Calculated properties

formula; space group; case; method; remark; calculated band gap [eV]
C₁₃H₁₀N₄; Cc, No. 9; -; r²SCAN+rVV10; -; 1.46
Nb₃S₅; P1, No. 1; -; HSE06; -; 0.00
ErYCu₂O₄; P-3m1, No. 164; -; HSE06; 4f levels left out; 3.96
C₃₀H₂₆MnN₄O₄S₂; P-1, No. 2; -; HSE06; -; 2.41
Ga₂TaAsO₈; Cmmm, No. 65; (010) in-plane biaxial strain of -3.6%, no out-of-plane cell relaxation; EV93; -; 2.13
ScCr(BO₃)₂; R-3, No. 148; -; HSE06; -; 4.59
Gd2CdS4; Fd-3m; -; r²SCAN+rVV10; -; 1.47
Ba₄Ru₃O₁₀; I4/mmm, No. 139; -; HSE06; -; 0.00